First-principles data

CuNRuSr<sub>2</sub> in P4/mmm, tetragonal by r2SCAN -> bandwidth of hyperbolic dispersion 0.00 eV, ⟨ε<sub>2</sub>^inter⟩ (800–2500 nm) 22
Ca8PtAg2 in C2/m by r2SCAN -> bandwidth of hyperbolic dispersion 0.00 eV, ⟨ε<sub>2</sub>^inter⟩ (800–2500 nm) 28
Al<sub>3</sub>AuCa<sub>2</sub> in P6<sub>3</sub>/mmc, hexagonal by r2SCAN -> bandwidth of hyperbolic dispersion 0.00 eV, ⟨ε<sub>2</sub>^inter⟩ (800–2500 nm) 46
MgNi2Zn in I4/mmm by r2SCAN -> bandwidth of hyperbolic dispersion 0.00 eV, ⟨ε<sub>2</sub>^inter⟩ (800–2500 nm) 25
NbRuTe in R-3m, rhombohedral by r²SCAN+rVV10 -> bandwidth of hyperbolic dispersion 0.02 eV, ⟨ε<sub>2</sub>^inter⟩ (800–2500 nm) 3.3
Ca2RuPdN in P4/mmm by r2SCAN -> bandwidth of hyperbolic dispersion 0.00 eV, ⟨ε<sub>2</sub>^inter⟩ (800–2500 nm) 28
NiPd<sub>3</sub>Y<sub>4</sub> in Pm, monoclinic by r2SCAN -> bandwidth of hyperbolic dispersion 0.00 eV, ⟨ε<sub>2</sub>^inter⟩ (800–2500 nm) 34
Sr2Cu2In3 in C2/m by r2SCAN -> bandwidth of hyperbolic dispersion 0.00 eV, ⟨ε<sub>2</sub>^inter⟩ (800–2500 nm) 33
AgMg<sub>2</sub>Zr<sub>2</sub> in I4/mmm, tetragonal by r2SCAN -> bandwidth of hyperbolic dispersion 0.00 eV, ⟨ε<sub>2</sub>^inter⟩ (800–2500 nm) 39
Y2ScAg in Imm2 by r2SCAN -> bandwidth of hyperbolic dispersion 0.00 eV, ⟨ε<sub>2</sub>^inter⟩ (800–2500 nm) 33
MgPd6Ga5 in Cmmm by r2SCAN -> bandwidth of hyperbolic dispersion 0.00 eV, ⟨ε<sub>2</sub>^inter⟩ (800–2500 nm) 16
La<sub>3</sub>RuSr in Cmmm, orthorhombic by r2SCAN -> bandwidth of hyperbolic dispersion 0.00 eV, ⟨ε<sub>2</sub>^inter⟩ (800–2500 nm) 32
LaNiCuGaSn in P4/nmm by r2SCAN -> bandwidth of hyperbolic dispersion 0.00 eV, ⟨ε<sub>2</sub>^inter⟩ (800–2500 nm) 39
BaGa<sub>4</sub>Pt in Pmma, orthorhombic by r2SCAN -> bandwidth of hyperbolic dispersion 0.00 eV, ⟨ε<sub>2</sub>^inter⟩ (800–2500 nm) 31
GaNi<sub>5</sub>P in P4/mmm, tetragonal by r2SCAN -> bandwidth of hyperbolic dispersion 0.00 eV, ⟨ε<sub>2</sub>^inter⟩ (800–2500 nm) 57
Ag<sub>4</sub>Cu<sub>2</sub>La<sub>3</sub> in C2/m, monoclinic by r2SCAN -> bandwidth of hyperbolic dispersion 0.00 eV, ⟨ε<sub>2</sub>^inter⟩ (800–2500 nm) 41
Mg<sub>2</sub>RhSc in P4mm, tetragonal by r2SCAN -> bandwidth of hyperbolic dispersion 0.00 eV, ⟨ε<sub>2</sub>^inter⟩ (800–2500 nm) 42
BaNi8P4 in I4/m by r2SCAN -> bandwidth of hyperbolic dispersion 0.00 eV, ⟨ε<sub>2</sub>^inter⟩ (800–2500 nm) 39
AgGa<sub>2</sub>Sc<sub>2</sub> in C2/m, monoclinic by r2SCAN -> bandwidth of hyperbolic dispersion 0.00 eV, ⟨ε<sub>2</sub>^inter⟩ (800–2500 nm) 38
AuIrNb<sub>2</sub> in P4/mmm, tetragonal by r2SCAN -> bandwidth of hyperbolic dispersion 0.00 eV, ⟨ε<sub>2</sub>^inter⟩ (800–2500 nm) 43
Ca<sub>5</sub>LaS<sub>6</sub> in C2/m, monoclinic by r2SCAN -> bandwidth of hyperbolic dispersion 0.00 eV, ⟨ε<sub>2</sub>^inter⟩ (800–2500 nm) 0.10
In<sub>2</sub>Pd<sub>2</sub>Y in P2<sub>1</sub>/m, monoclinic by r2SCAN -> bandwidth of hyperbolic dispersion 0.00 eV, ⟨ε<sub>2</sub>^inter⟩ (800–2500 nm) 28
CaBi in P4/mmm by r²SCAN+rVV10 -> bandwidth of hyperbolic dispersion 1.66 eV, ⟨ε<sub>2</sub>^inter⟩ (800–2500 nm) 1.1
Cu<sub>5</sub>IrMg<sub>6</sub> in Cmmm, orthorhombic by r2SCAN -> bandwidth of hyperbolic dispersion 0.00 eV, ⟨ε<sub>2</sub>^inter⟩ (800–2500 nm) 42